Calculated properties

Crystal  Space group  Case  Method  Result
Ga$_2$Al$_3$P$_3$As$_2$  R3m  biaxial ε$_∥$ = +0.5%, (0001) plane  optB88-vdW  computed smallest direct gap 1.350 eV
B2CS  I-42d  -  HSE06  computed smallest valence-to-conduction band separation at the same k-point 2.22 eV; computed band gap with SOC 2.21 eV
C20H14ClNO3  P-1  -  r2SCAN+rVV10 shifted to the HSE06 gap  direct optical absorption onset E$_{onset}$ at 1 μm⁻¹ 3.39 eV; computed absorption onset relative to the band gap 0.01 eV; direct optical absorption onset E$_{onset}$ at 10 μm⁻¹ 3.40 eV; direct optical absorption coefficient α at λ = 589 nm 0.00 per μm; theoretical maximum power conversion efficiency of a 0.5 μm thick solar cell from direct absorption 1.7 %
RbTl2PaSe4  P2/m  -  r2SCAN shifted to the HSE06 gap+SOC  refractive index n for 589 nm light polarised almost normal to the a–b plane 2.74; refractive index n$_b$ at 589 nm 2.97; n (λ = 589 nm, E at 8° to a) 3.23